Within PBEsol+SOC, rhombohedral CoO2 (R-3m) (remark: other calculations of this phase find no net moment) is found to have a magnetic moment per formula unit of 0.85 μB.
monoclinic Y2ScInN4 (P2/c) was studied in r2SCAN, where its total magnetic moment equals 0.00 μB per formula unit.
monoclinic ZrO2 (P21/c) was studied in r2SCAN, where its total spin moment equals 0.00 μB/formula unit.
monoclinic Cs2SiS3 (C2/m) was studied in r2SCAN, where its net magnetic moment per formula unit equals 0.00 μB.
orthorhombic Hg2SiO4 (Fddd) was studied in r2SCAN, where its total magnetic moment per formula unit equals 0.00 μB.
cubic Cs2NaGdI6 (Fm-3m) was studied in r²SCAN+rVV10, where its net moment equals 7.0 μB per formula unit.
Na3ReN3 (Cmcm) was studied in r2SCAN, where its magnetic moment equals 0.00 μB/formula unit.
Within r²SCAN+rVV10, hexagonal BaHgPb (P63/mmc) is found to have a total spin moment of 0.00 μB/formula unit.
LiHfPtZn (F-43m) was studied in r2SCAN, where its total spin moment equals 0.78 μB per formula unit.
trigonal Ag18In9Al8BO36 (P-3m1) was studied in r²SCANh, where its magnetic moment equals 0.00 μB per formula unit.
NpRu (Pm-3m) was studied in PBE, where its net moment equals 3.13 μB per formula unit.
tetragonal LiCu2VS4 (P-42m) was studied in r²SCAN+rVV10, where its magnetic moment per formula unit equals 0.00 μB.
Within r2SCAN, orthorhombic Eu(HF2)2 (Fddd) is found to have a magnetic moment of 7.0 μB per formula unit.
Within r2SCAN, half-Heusler MnPtSb is found to have a total spin moment of 4.16 μB/formula unit.
Within HSE06, orthorhombic Y3Co3In (Cmcm) (remark: doubtful: it relaxed to a cell whose proportions differ from the given one's by over 8%; other calculations of this phase find no net moment) is found to have a total magnetic moment of 3.93 μB/formula unit.
Within r2SCAN, monoclinic AgCuInCl6 (C2) is found to have a net magnetic moment of 1.00 μB per formula unit.
Within r2SCAN, trigonal CsTh2Sb3 (P-3m1) is found to have a magnetic moment of 0.00 μB per formula unit.
Within r²SCANh, B1 CrN (remark: in its own antiferromagnetic order) is found to have a net moment of 0.00 μB/formula unit.
orthorhombic Sc11Co4Ga9 (Cmmm) was studied in r2SCAN, where its net magnetic moment equals 0.00 μB per formula unit.
RaVF6 (R-3m) was studied in r²SCAN+U (remark: the magnetic order is undecided), where its total spin moment equals 1.00 μB/formula unit.
tetragonal HgTi2OTe2 (P4/mmm) was studied in r2SCAN, where its net moment equals 0.00 μB per formula unit.
rhombohedral InAlTe2 (R3m) was studied in HSE06+D3, where its total magnetic moment per formula unit equals 0.00 μB.
tetragonal Cs4Fe5O10 (I-4) was studied in r²SCAN+U, where its net magnetic moment equals 0.00 μB per formula unit.
Within r²SCAN+rVV10, tetragonal PaSbTe (P4/nmm) is found to have a total magnetic moment per formula unit of 0.00 μB.
orthorhombic Eu2Cu5Al5 (Pmmm) was studied in r2SCAN, where its total magnetic moment equals 0.00 μB per formula unit.
Within r2SCAN, hexagonal LaAuSn (P63/mmc) is found to have a net moment of 0.00 μB per formula unit.
orthorhombic NbCoB2 (Pnma) was studied in r2SCAN, where its net magnetic moment equals 0.00 μB per formula unit.
Within r²SCAN+rVV10, Mo3ReS5Se3 (P3m1) (remark: another spin order may be lower) is found to have a net magnetic moment of 0.78 μB per formula unit.
tetragonal SiS2 was studied in r2SCAN, where its net moment equals 0.00 μB per formula unit.
cubic CsLiPb2 (Fd-3m) was studied in PBE, where its magnetic moment equals 0.00 μB per formula unit.
Within r2SCAN, orthorhombic SrMnHf2N4 (Cmcm) is found to have a total magnetic moment of 0.00 μB per formula unit.
trigonal BaOsFeO6 (P-31m) was studied in PBEsol (remark: another spin order may be lower), where its net magnetic moment equals 2.69 μB per formula unit.